First-principles data

At the r²SCAN level, Ga4Ca3Ge4 (C2/m) shows an elastic constant C44 of 16.0 GPa, an elastic constant C55 of 27.9 GPa, an elastic constant C66 of 34.5 GPa, an elastic constant C15 of 8.1 GPa, an elastic constant C25 of -7.7 GPa and an elastic constant C35 of 2.8 GPa.
According to r²SCAN+rVV10, C18H20Cu2I2N2O4S2 (P-1) has an elastic constant C24 of 19.8 GPa, an elastic constant C25 of 3.2 GPa, an elastic constant C26 of 6.0 GPa, an elastic constant C34 of 7.4 GPa, an elastic constant C35 of 0.3 GPa and an elastic constant C36 of 0.1 GPa.
According to r²SCAN, ZnPd2Sr (R-3m) has an elastic constant C11 of 144 GPa, an elastic constant C12 of 60.4 GPa, an elastic constant C13 of 59.0 GPa, an elastic constant C33 of 156 GPa, an elastic constant C44 of 27.2 GPa and an elastic constant C14 of 3.9 GPa.
According to r²SCAN+U+rVV10, VSe2F5 (P-1) has an elastic constant C24 of 11.4 GPa, an elastic constant C25 of 0.0 GPa, an elastic constant C26 of -0.6 GPa, an elastic constant C34 of 1.3 GPa, an elastic constant C35 of -0.1 GPa and an elastic constant C36 of -0.2 GPa.
At the r²SCAN level, Nb2CuAl3 (P63/mmc) shows an elastic constant C11 of 322 GPa, an elastic constant C12 of 69.2 GPa, an elastic constant C13 of 84.8 GPa, an elastic constant C33 of 342 GPa and an elastic constant C44 of 117 GPa.
At the r²SCAN level, Mo3NaRbO10 (Pnma) shows an elastic constant C44 of 20.9 GPa, an elastic constant C55 of 18.7 GPa and an elastic constant C66 of 13.9 GPa.
According to r²SCAN, GaInAuCa (Cmc21) has an elastic constant C44 of 43.4 GPa, an elastic constant C55 of 56.0 GPa and an elastic constant C66 of 30.8 GPa.
According to r²SCAN, Al3IrCo2 (P4/mmm) has an elastic constant C11 of 346 GPa, an elastic constant C12 of 132 GPa, an elastic constant C13 of 126 GPa, an elastic constant C33 of 383 GPa, an elastic constant C44 of 148 GPa and an elastic constant C66 of 153 GPa.
At the r²SCAN level, GaCu2RhSc4 (R-3m) shows an elastic constant C11 of 169 GPa, an elastic constant C12 of 80.6 GPa, an elastic constant C13 of 62.1 GPa, an elastic constant C33 of 189 GPa, an elastic constant C44 of 44.9 GPa and an elastic constant C14 of -11.8 GPa.
At the r²SCAN+rVV10 level, Bi4Ba3O (P21/c) shows an elastic constant C44 of 13.7 GPa, an elastic constant C55 of 16.6 GPa, an elastic constant C66 of 14.5 GPa, an elastic constant C15 of -0.3 GPa, an elastic constant C25 of -2.1 GPa and an elastic constant C35 of 0.6 GPa.
According to r²SCAN, Co2TiScSb2 (Pmn21) has an elastic constant C44 of 51.2 GPa, an elastic constant C55 of 54.9 GPa and an elastic constant C66 of 81.6 GPa.
According to r²SCAN+U, Mn2K2O3 (P21/c) has an elastic constant C44 of 36.2 GPa, an elastic constant C55 of 14.7 GPa, an elastic constant C66 of 29.1 GPa, an elastic constant C15 of 2.6 GPa, an elastic constant C25 of -4.0 GPa and an elastic constant C35 of 11.4 GPa.
According to r²SCAN, Hf4MgN5 (I4/m) has an elastic constant C11 of 520 GPa, an elastic constant C12 of 129 GPa, an elastic constant C13 of 115 GPa, an elastic constant C33 of 571 GPa, an elastic constant C44 of 161 GPa and an elastic constant C66 of 180 GPa.
According to r²SCAN, Al4Cu3Pd (P4/mmm) has an elastic constant C11 of 173 GPa, an elastic constant C12 of 119 GPa, an elastic constant C13 of 130 GPa, an elastic constant C33 of 196 GPa, an elastic constant C44 of 109 GPa and an elastic constant C66 of 62.5 GPa.
At the r²SCAN+U level, FeRb2F4 (I4/mmm) shows an elastic constant C11 of 82.0 GPa, an elastic constant C12 of 21.8 GPa, an elastic constant C13 of 25.1 GPa, an elastic constant C33 of 80.1 GPa, an elastic constant C44 of 11.0 GPa and an elastic constant C66 of 19.7 GPa.
At the r²SCAN level, Sr3Lu4O9 (R3) shows an elastic constant C15 of -4.2 GPa.
According to r²SCAN, ordered CuAlTe0.5Se1.5 (C2) has an elastic constant C46 of 0.5 GPa.
At the r²SCAN+rVV10 level, C2H4O (P21/c) shows an elastic constant C11 of 24.2 GPa, an elastic constant C12 of 6.0 GPa, an elastic constant C13 of 6.9 GPa, an elastic constant C22 of 20.7 GPa, an elastic constant C23 of 9.8 GPa and an elastic constant C33 of 18.8 GPa.
At the r²SCAN level, WTiMgBa3O9 (P63mc) shows an elastic constant C11 of 217 GPa, an elastic constant C12 of 79.4 GPa, an elastic constant C13 of 60.5 GPa, an elastic constant C33 of 245 GPa and an elastic constant C44 of 51.4 GPa.
At the r²SCAN level, glycine sodium nitrate (Cc) shows an elastic constant C46 of 0.6 GPa.
According to r²SCAN+rVV10, orpiment (arsenious sulfide) (P21/c) has an elastic constant C44 of 12.6 GPa, an elastic constant C55 of 28.3 GPa, an elastic constant C66 of 5.1 GPa, an elastic constant C15 of -1.0 GPa, an elastic constant C25 of 1.4 GPa and an elastic constant C35 of 0.1 GPa.
At the r²SCAN level, Al2AgTi (P4/mmm) shows an elastic constant C11 of 189 GPa, an elastic constant C12 of 82.2 GPa, an elastic constant C13 of 90.5 GPa, an elastic constant C33 of 167 GPa, an elastic constant C44 of 83.1 GPa and an elastic constant C66 of 82.7 GPa.
At the r²SCAN level, AgPdMg3 (Cmcm) shows an elastic constant C11 of 132 GPa, an elastic constant C12 of 60.2 GPa, an elastic constant C13 of 26.4 GPa, an elastic constant C22 of 65.2 GPa, an elastic constant C23 of 60.4 GPa and an elastic constant C33 of 132 GPa.
According to r²SCAN, Al3AgLa3Si2 (P-62m) has an elastic constant C11 of 85.0 GPa, an elastic constant C12 of 66.6 GPa, an elastic constant C13 of 54.0 GPa, an elastic constant C33 of 146 GPa and an elastic constant C44 of 69.3 GPa.